Computed values

r²SCAN run on double perovskite ScCa2SbO6 finished: magnetic moment per formula unit = 0.00 μB
r²SCAN+rVV10 run on CoSi2Bi in P21/c finished: net moment = 0.00 μB/formula unit